Task: estimate the r²SCAN+D3(BJ)-ATM result for FrInSe2 in R-3m, rhombohedral.
Answer: volume of the unit cell (hexagonal axes, 12 atoms) 372.2 Å³

Q: What does PET-OMAD-S (machine-learned potential) give for ilmenite CdTiO3 in R-3, rhombohedral?
A: The volume of the unit cell (hexagonal axes, 30 atoms) is 351.8 Å³.

Task: estimate the TPSS result for GaAlPSb in Pmm2, orthorhombic.
Answer: volume of the unit cell 99.38 Å³ and number of formula units Z 1

Task: estimate the r²SCAN+rVV10 result for C12H32N2O9 in C2.
Answer: volume of the unit cell (110 atoms) 855.8 Å³